Simulation summary

When Al4 Cu2 Zr3 in C2/m is calculated with r2SCAN, the absorption of a small sphere in water (400 to 700 nm) is 15 μm²/μm³ and the absorption of a small sphere in water (700 to 1350 nm) is 5.9 μm²/μm³. When Cu1 F6 Li1 Sc1 in P4₂nm is calculated with r2SCAN, the electron density of states mass is 27 m_e, the effective density of conduction states at 300 K is 3.6e+21 per cm³, the distance to the next conduction band of its spin is 0.00 eV, the hole density of states mass is 43 m_e, the effective density of valence states at 300 K is 7e+21 per cm³ and the distance to the next valence band of its spin is 0.00 eV. When As1 Bi2 La4 S1 in Imma is calculated with r²SCAN+rVV10, the states at the Fermi level per eV per atom of its element (La 5d) is 0.52, the states at the Fermi level per eV per atom of its element (La 4f) is 0.082, the states at the Fermi level per eV per atom of its element (Bi 6s) is 0.001, the states at the Fermi level per eV per atom of its element (Bi 6p) is 0.11, the states at the Fermi level per eV per atom of its element (As 4s) is 0.003 and the states at the Fermi level per eV per atom of its element (As 4p) is 0.074. When Be3Hg5S6Se2 in P3m1 is calculated with PBEsol, the lowest optical phonon at the zone centre (negative if imaginary) is 10.87 cm⁻¹. When K2 Mg3 O4 in C2/c is calculated with r²SCAN shifted to the HSE06 gap, the onset of direct absorption at 1 per μm is 4.81 eV, the calculated onset above band gap is 0.24 eV, the onset of direct absorption at 10 per μm is 5.57 eV, the direct absorption at 589 nm is 0.00 per μm and the efficiency of an ideal solar cell 0.5 μm thick by direct absorption is 0.0 %. We ran DD-RSH-CAM on O vacancy in R-Nb2O5 in C2/m (site 4i at 0.15 0 0.51) (remark: further charges may be stable) and found that its zero phonon line (hole capture at charge +1) is 4.13 eV, its relaxation energy (hole capture at charge +1) is 0.70 eV, its mean phonon energy (hole capture at charge +1) is 106 meV, its lower bound on the Huang Rhys factor (hole capture at charge +1) is 6.6, its classical barrier to nonradiative capture (hole capture at charge +1) is 4.21 eV and its emission peak if radiative (hole capture at charge +1) is 3.43 eV. We ran r2SCAN on Mg2MnPd4Sb in R-3m (remark: metallic, and in good metals electrons carry most of the heat) and found that its bulk over shear modulus is 3.15, its longitudinal sound speed is 4.52 km/s, its transverse sound speed is 2.13 km/s, its mean sound speed is 2.40 km/s, its Debye temperature is 283 K and its minimum lattice thermal conductivity is 0.76 W/(m K). When Ag1 Ba1 Ca1 Zn1 in Amm2 is calculated with r2SCAN, the resistivity times mean free path along worst axis is 30.8 ×10⁻¹⁶ Ω m² and the spin polarisation of current is -3 %. We ran r2SCAN on Au4 Th3 in R3̄ and found that its shear modulus is 20.6 GPa, its Young's modulus is 58.1 GPa, its Poisson ratio is 0.41, its density is 14.3 g/cm³, its hydrostatic bulk modulus is 108 GPa and its universal anisotropy index is 0.26. We ran r²SCAN + spin-orbit coupling on holes in Ag2 O11 Te4 in P1̄ (remark: The holes are so heavy that they may hop rather than move in bands, which the calculation assumes) and found that its Seebeck coefficient at 600 K (doping 1e+18 per cm³) is 779 μV/K, its Seebeck coefficient at 600 K (doping 1e+19 per cm³) is 581 μV/K, its Seebeck coefficient at 600 K (doping 1e+20 per cm³) is 382 μV/K and its Seebeck coefficient at 600 K (doping 1e+21 per cm³) is 180 μV/K. When electron carriers in cubic barium stannate is calculated with HSE06 + spin-orbit coupling, the Seebeck coefficient at 900 K (doping 1e+18 per cm³) is -433 μV/K, the Seebeck coefficient at 900 K (doping 1e+19 per cm³) is -241 μV/K and the Seebeck coefficient at 900 K (doping 1e+20 per cm³) is -87 μV/K. When C₁₂H₈Br₂S in Pc is calculated with r²SCAN+rVV10, the distance to the next valence band is 0.00 eV.